DFT results

crystal & symmetry & system & functional & remark & result \\
\hline
CaFe$_{2}$Ni$_{3}$ & No. 191 & - & r2SCAN & - & elastic modulus c$_{11}$ 206 GPa; elastic modulus c$_{12}$ 63.4 GPa; elastic modulus c$_{13}$ 88.5 GPa; elastic modulus c$_{33}$ 290 GPa; elastic modulus c$_{44}$ 71.1 GPa \\
BaRhBiSb & No. 63 & - & r2SCAN+rVV10 & - & N(E$_{F}$) including spin-orbit coupling 0.36 per eV per atom \\
thallium bismuth diselenide (TlBiSe$_{2}$) & No. 166 & - & r2SCAN and r2SCAN+rVV10 & - & ε$_{∞}$ 16.6; ionic dielectric constant 68.3; n 4.08; Δn 0.105; reflectance R (hν < E$_{g}$) 0.367; electronic dipole polarizability 23.6 Å³ per formula unit \\
Ge2Si5C & Cm & (010) surface, 5.5 Å film & r2SCAN & doubtful: the cells may differ in a second way, such as a distortion that only some of them made, so their differences needn't come from the stated change & surface EA 4.76 eV \\